Simulation summary

According to AMSET without the carriers' screening of phonons (r2SCAN's bands fitted to HSE06's, with spin-orbit coupling), Cu2S [P43212, #96] has a hole mobility at 600 K (AMSET) of 8 cm2/V·s, a peak thermoelectric power factor (PF) for holes calculated with AMSET at 600 K of 43.8 μW/(cm K²), a p-type Seebeck coefficient S (10¹⁹ cm⁻³, 600 K, AMSET) of 609 μV/K, a p-type zT_max at 600 K for an assumed κ_lat of 1.38, an AMSET-calculated p-type mobility at 600 K along the axis with the second-highest mobility of 8 cm2/V·s and a 1/τ_POP (holes, pure crystal, 600 K) of 77.6 per ps.
At the WC level, Tl2NbIO6 [R3m] shows a calculated electronic band gap of 2.78 eV.
At the r2SCAN+rVV10 level, Ti3SnO [Pm-3m, #221] shows a G-modulus of 77 GPa and a Young's modulus of 196 GPa.
At the SCAN level, CdZn2Se2S [Cc] (remark: doubtful: it includes the strain energy of another functional's geometry) shows an alloy formation enthalpy from the Cc parent compounds CdZn2Se3 and CdZn2S3 of 1.205 meV per atom.
At the DFT-r2SCAN level, Rb4BaSi3O9 [Ama2] shows an electron effective mass m_e* along the b direction of 0.45 m₀, an electron effective mass along a of 0.45 m₀ and an electron mass parallel to the c-axis of 0.46 m₀.
According to DFT-r2SCAN, LaMgPt2 [R-3m, #166] has a reflectance at 450 nm of 54 %, a reflectance at 550 nm of 52 %, a reflectance at 633 nm of 54 % and a reflectance at 650 nm of 53 %.
At the r2SCAN+rVV10 shifted to the HSE06 gap level, NpHIBr [R3m, #160] shows a n(0) of 2.16, an optical dielectric constant of 4.65, a refractive index n (λ = 589 nm) of 2.23, a Δn(λ → ∞) of 0.052, a birefringence at 589 nm of 0.069 and a V-number of 19.
At the DFT-r2SCAN level, the (12-32) surface of Ti7WRu6 [R-3] shows a work function φ of 3.84 eV.
At the r2SCAN+rVV10 level, C11H14N2O2 [C2/c] shows an electron effective mass m_e* along the b direction of 6.1 m₀, a m_e* (2° from [100]) of 11 m₀ and an effective electron mass at 2° to the ab-plane normal of 47 m₀.
At the HSE06 + SOC level, electron transport in ullmannite-type IrSbS shows a thermopower at 300 K for a doping level of 1e+18 cm⁻³ of -659 μV/K, a thermopower at 300 K for a doping level of 1e+19 cm⁻³ of -461 μV/K, a thermopower at 300 K for a doping level of 1e+20 cm⁻³ of -268 μV/K and a thermopower at 300 K for a doping level of 1e+21 cm⁻³ of -113 μV/K.
At the DFT-r2SCAN level, the point defect Cu_i in melt-quenched amorphous Al0.5N0.5 (mean over sites, Fermi level at the valence band's top, against fcc Cu) (remark: the same calculation in HSE06 failed its lab check in oxides; a learned potential made the glass) shows a formation energy for q = +2 of 0.97 eV, a formation energy for q = +1 of 0.95 eV, a formation energy for q = 0 of 3.22 eV and a formation energy for q = -1 of 5.38 eV.
According to DFT-r2SCAN, the (10-10) surface of ZnMnS2 [P3m1] (ending in MnS over ZnS, from the bulk band edges) has a surface electron affinity χ of 3.46 eV.
At the DFT-r2SCAN level, Ba2AgAl3Sn4 [P-4m2] shows an unscreened Drude plasma frequency ħω_p of 4.35 eV, a smallest eigenvalue of the unscreened plasma frequency tensor of 1.39 eV, a lowest plasmon energy of 11.58 eV, a percentage of solar radiation absorbed by an opaque slab of 41 %, a T_vis of a 10 nm film of 19 % and a hyperbolic bandwidth of 0.37 eV.
At the DFT-r2SCAN level, Ni3CuGa2 [P-3m1, #164] shows a Ni–Ga nearest-neighbor distance of 2.41 Å and a Ni–Cu nearest-neighbor distance of 2.44 Å.
At the r2SCAN with HSE06 band edges level, the point defect Li_Zn in ZnSc2S4 thiospinel (in the growth that favours it most) shows a formation energy at the VBM for charge state 0 of 1.15 eV and a formation energy at the VBM for charge state -1 of 1.20 eV.
According to DFT-HSE06, Mg2Al2Ta2O9 [P-3c1, #165] has a calculated electronic band gap of 1.88 eV.
According to r2SCAN+rVV10, Pm-3m NbIr3(110) on Fm-3m Mg2Ge(110) has a minimum atom–atom distance between film and substrate of 2.50 Å and an interfacial dipole energy of 0.62 eV.
According to HSE06 + SOC, hole transport in Mg2OsH6 [Fm-3m, #225] (remark: The holes are so heavy that they may hop rather than move in bands, which the calculation assumes) has a thermopower at 900 K for a doping level of 1e+18 cm⁻³ of 896 μV/K, a thermopower at 900 K for a doping level of 1e+19 cm⁻³ of 697 μV/K, a thermopower at 900 K for a doping level of 1e+20 cm⁻³ of 499 μV/K and a thermopower at 900 K for a doping level of 1e+21 cm⁻³ of 300 μV/K.
At the DFT-r2SCAN level, Bi3IrO7 [Cmcm, #63] (remark: has imaginary modes; may be too low, without LO-TO splitting) shows a maximum phonon wavenumber of 677 cm⁻¹.
According to DFT-r2SCAN, Nb4Ru4Ir [I4/mmm, #139] has a wavelength of the reflectance dip of 560 nm and a minimum reflectance of the dip of 59 %.
At the r2SCAN+U level, K2NpCl7 [C2/c, #15] shows a saturation magnetization of 0.073 T.
According to DFT-r2SCAN, CsAmNb2O7 [Pmc21] has a Nb–O nearest-neighbor distance of 1.76 Å, an Am–O nearest-neighbor distance of 2.32 Å and a Cs–O nearest-neighbor distance of 3.02 Å.
According to r2SCAN+rVV10, TaOI2 in bilayer form has a work of adhesion (W_ad) of 0.251 J/m2, an interlayer shear force constant per unit area of 16.9 GPa/nm and a van der Waals gap (nucleus to nucleus) of 2.86 Å.
According to DFT-r2SCAN, YB3O6 [Ibam, #72] has a formation energy relative to the convex hull of 0.0 meV per atom, an E_coh of 6.94 eV per atom and a ρ of 3.69 g cm⁻³.